a learned potential, harmonic, on a structure that the potential relaxed and DFT didn't gives NaAgTe6 (space group Pm-3m) a lowest Γ-point optical phonon frequency from a machine-learned potential (negative if imaginary) of 39 cm⁻¹, a MLIP highest zone-center phonon frequency without the non-analytical correction of 199 cm⁻¹, a lowest vibrational wavenumber among modes that double the unit cell (machine-learned force field, negative when imaginary) of 18 cm⁻¹, a MLIP minimum phonon frequency ω_min (negative if imaginary, otherwise 0) of -47 cm⁻¹ and a maximum phonon frequency (machine-learning potential) of 200 cm⁻¹.
DFT-PBE gives rhombohedral ordered LiTa0.5Nb0.5O3 (space group #148) (sheared by +1.12% between the [11-20] and [1-100] axes) a strain energy of 0.455 meV atom⁻¹ and a shear stress τ of 1.199 GPa.